## Cr$_3$N in C222$_1$
r²SCAN results
maximum local moment m$_{max}$: 2.34 μ_B
magnetization: 0.00 T
magnitude of the spin polarization at the Fermi level: 0.00 %
min(E$_{non}$-FM) − E$_{FM}$: -254 meV per magnetic atom

## Cs2H2Te in C2/c
r²SCAN+rVV10 results
electron band mass: 0.60 mₑ

## monoclinic Ag₃IrI₂Cl₆ in C2/m
r²SCAN+rVV10 results
mean interband ε″ (800–2500 nm): 4.2

## RhNb$_3$(PO$_4$)$_6$ in R3, electrons
r²SCAN with spin–orbit coupling results
remark: The electrons are so heavy that they may hop rather than move in bands, which the calculation assumes
300 K Seebeck coefficient when doped to 1e+18 carriers per cubic centimeter: -720 μV/K
300 K Seebeck coefficient when doped to 1e+19 carriers per cubic centimeter: -521 μV/K
300 K Seebeck coefficient when doped to 1e+20 carriers per cubic centimeter: -323 μV/K
300 K Seebeck coefficient when doped to 1e+21 carriers per cubic centimeter: -125 μV/K

## Cs2Li4LaAcAs4 in C2/m
DD-RSH-CAM results
calculated E$_g$: 1.73 eV

## Cs$_2$SrTe$_2$O$_8$ in R$\bar{3}$m
PBEsol results
formation energy from the elements: -1.60 eV per atom

## Ag$_2$InAlTe$_4$ in I$\bar{4}$, electrons
r²SCAN with spin–orbit coupling results
peak thermoelectric power factor per relaxation time at room temperature for a thermopower magnitude of 100 μV/K or more: 1.3 ×10¹⁰ W/(m K² s)
peak thermoelectric power factor per relaxation time at 600 K for a thermopower magnitude of 100 μV/K or more: 7.3 ×10¹⁰ W/(m K² s)

## glassy Ge$_{22}$Sb$_5$Se$_{24}$Te$_{49}$
r²SCAN+rVV10 results
remark: a learned potential made the glass
dielectric constant (electronic part): 12.1
static dielectric constant: 21.4

## CaMn$_2$(P$_2$O$_7$)$_2$ in P1
r²SCAN+U results
E$_{hull}$: 42 meV/atom
density ρ: 2.75 g/cc

## Mg$_2$(BO$_3$)F in Pnma, substitutional lithium on the magnesium site, 4c site (0.13, 0.25, 0.57), most favorable growth conditions for this defect
r²SCAN with HSE06 band edges results
remark: further charges may be stable
formation energy at the VBM for charge state 0: 0.55 eV
formation energy at the VBM for charge state -1: 2.60 eV

## La$_2$Cu$_4$InGa$_3$ in P$\bar{4}$m2
r²SCAN results
optical dielectric constant (real part, 633 nm): -4.1
absorptive part ε$_2$ of the complex permittivity for 633 nm light: 14

## Ba3P6O6N8 in P-3, holes
HSE06 with spin–orbit coupling results
600 K Seebeck coefficient when doped to 1e+18 carriers per cubic centimeter: 658 μV/K
600 K Seebeck coefficient when doped to 1e+19 carriers per cubic centimeter: 460 μV/K
600 K Seebeck coefficient when doped to 1e+20 carriers per cubic centimeter: 262 μV/K
600 K Seebeck coefficient when doped to 1e+21 carriers per cubic centimeter: 76 μV/K

## tetragonal Cs₂PdI₂Br₄ in I4/mmm
r²SCAN with spin–orbit coupling results
remark: The undoped crystal's own electrons and holes change the coefficient by 10 μV/K or more up to 10¹⁹ per cm³ at 600 K and up to 10²⁰ at 900 K, and the second set's often at heavier doping and lower temperature too. Those values, of which some even have their sign reversed, hang on the gap, and on giving electrons and holes the same relaxation time. r2SCAN usually makes a gap too narrow. HSE06 gives these bands a gap of 1.02 eV
undoped a-axis Seebeck coefficient at 600 K: 148 μV/K
undoped a-axis Seebeck coefficient at 900 K: 151 μV/K
c-axis Seebeck coefficient α$_c$ (undoped, T = 300 K): -770 μV/K
c-axis Seebeck coefficient α$_c$ (undoped, T = 600 K): -471 μV/K
c-axis Seebeck coefficient α$_c$ (undoped, T = 900 K): -364 μV/K

## HfZrTiNi$_4$As$_4$ in Pm
r²SCAN results
n(Ni 3d) per atom summed over filled states: 8.9
normalized first moment of the occupied Ni 3d projected density of states about E$_F$: -2.32 eV
n(As 4s) per atom summed over filled states: 1.6
normalized first moment of the occupied As 4s projected density of states about E$_F$: -12.30 eV
n(As 4p) per atom summed over filled states: 3.8
normalized first moment of the occupied As 4p projected density of states about E$_F$: -4.50 eV

## AgNbTeO$_6$ in P$\bar{3}$1c
r²SCAN results
E$_{hull}$: 37 meV/atom
cohesive energy per atom: 4.74 eV per atom
density ρ: 5.72 g/cc
formation energy E$_f$ calculated with spin–orbit coupling (SOC): -1.549 eV per atom

## LiZn$_2$InTe$_4$ in I$\bar{4}$2m
r²SCAN with spin–orbit coupling results
VB split-off energy: 0.86 eV
valence-band spin-splitting energy: 0.00 meV
spin-splitting parameter α of the valence band: 0.06 eV Å
spin splitting of the conduction band: 0.00 meV
coefficient α of the linear-in-k spin splitting in the conduction band: 0.06 eV Å

## MgGa$_2$SiAs$_4$ in I$\bar{4}$2m, silicon-on-gallium antisite defect
r²SCAN with HSE06 band edges results
E(+1/0) - E$_{VBM}$: 1.54 eV
E$_{CBM}$ - E(+1/0): 0.01 eV

## InScGe$_2$O$_7$ in C2
evGW0@r²SCAN results
calculated smallest valence-to-conduction band gap at the same k-point: 5.437 eV

## FeCo$_4$Ga$_3$ in R$\bar{3}$m
r²SCAN results
shear modulus of elasticity: 76.1 GPa
elastic modulus (E): 200 GPa
transverse contraction ratio: 0.31
density ρ: 8.92 g/cc
bulk modulus under hydrostatic loading: 177 GPa
elastic anisotropy index Aᵁ: 2.1

## anorthite (CaAl$_2$Si$_2$O$_8$) in P$\bar{1}$, substitutional nitrogen on the oxygen site, Wyck. 2i, x/a = 0.01, y/b = 0.07, z/c = 0.33
r²SCAN with HSE06 band edges results
zero-phonon line for electron capture in charge state 0: 3.41 eV
reorganisation energy λ for electron capture by a centre of charge 0: 1.42 eV
mean phonon energy E$_{ph}$ for capture of an electron by the 0 charge state: 77 meV
lower bound on the electron–phonon coupling strength (Huang–Rhys S) for electron capture at defect charge 0: 18.3
classical barrier for nonradiative electron capture in the 0 charge state: 0.70 eV
peak emission energy E$_{em}$ for electron capture at charge 0 (if radiative): 1.99 eV

## InZr$_4$N$_3$ in P6$_3$/mmc
r²SCAN results
electric field gradient (EFG) V$_{zz}$ at indium nuclei: -24.0 ×10²¹ V/m²
asymmetry parameter η of the In EFG tensor: 0.00
unsigned quadrupole coupling constant (QCC) of In: 448 MHz
highest NQR transition frequency for In: 74.6 MHz

## glassy Sb$_5$Se$_{87}$Te$_8$
r²SCAN+rVV10 results
remark: a learned potential made the glass; this method failed its lab check; its conductivities tend to be low
AF thermal conductivity at 600 K: 0.134 W m-1 K-1

## CuInHfS$_3$ in P2$_1$/m
r²SCAN results
shortest Cu–S distance: 2.30 angstrom
shortest Hf–S distance: 2.49 angstrom
shortest In–S distance: 3.15 angstrom

## 6R-CaSi2 in R-3m
r²SCAN results
bulk modulus K: 67 GPa

## MnCrSiO4 in P21/c
r²SCAN+U results
density ρ: 4.08 g/cc

## Li2YNpTe4 in P2/m
r²SCAN+rVV10 results
average volume per atom: 29.2 A^3/atom

## K2ReOBr5 in I4mm
r²SCAN+rVV10 results
E$_{hull}$: 68 meV/atom
cohesive energy per atom: 3.51 eV per atom
density ρ: 4.40 g/cc
formation energy E$_f$ calculated with spin–orbit coupling (SOC): -1.271 eV per atom

## (11$\bar{2}$0) LiAgC$_2$ surface in P$\bar{6}$m2, 3.8-Å-thick slab
HSE06 results
specific surface energy: 0.20 J m⁻²

## In$_2$C in P6$_3$/mmc
r²SCAN+SOC results
formation energy from the elements: 0.67 eV per atom

## BaPd2SnSb in P4/nmm
r²SCAN results
optical dielectric constant (real part, 633 nm): -5.8
absorptive part ε$_2$ of the complex permittivity for 633 nm light: 11

## YVMnSi$_2$ in I$\bar{4}$m2
r²SCAN with spin–orbit coupling results
MAE per unit volume: 0.41 MJ/m³
MAE: 0.11 meV per magnetic atom
spin magnetization: 0.11 T

## Sr$_3$Co$_2$O$_6$ in I4/mmm
PET-OMat-S (machine-learned potential) results
remark: without LO-TO splitting
ω$_{max}$(Γ): 492 cm^-1